Computed values

At the SG4 level, TiPtO4 [I41md] shows a unit cell volume of 255.7 Å³, a number of formula units Z of 4 and a volume per atom of 10.65 Å³. At the r2SCAN+rVV10 level, TlSrInTe3 [Cmcm] shows a unit cell volume of 868.3 Å³ and a number of formula units Z of 4. At the r²SCAN level, Ca2AsF [I-42d] shows a unit cell volume of 351.7 Å³, a number of formula units Z of 4 and a volume per atom of 21.98 Å³. At the MACE-MPA-0 (machine-learned potential) level, MgFeO2 [P4/mmm] shows a unit cell volume of 44.95 Å³, a number of atoms in the cell of 4 and a volume per atom of 11.24 Å³.